r2SCAN run on Ir3Si4 (#62), (110) face finished: surface energy = 1.63 J/m²
r²SCAN with HSE06 band edges run on double perovskite Ba2InTaO6, vacant In site (VIn), in the growth that favours it most finished: formation energy with Fermi level at valence band top (charge 0) = 4.65 eV, formation energy with Fermi level at valence band top (charge -3) = 8.22 eV
PBEsol run on Ti3MoSi2Ge2 (#25) finished: bulk modulus = 153 GPa
PET-MAD-S 1.6 (machine-learned potential) run on ordered Ta0.5Nb2.5Mo2Rh (#139) finished: energy of formation = -0.28 eV per atom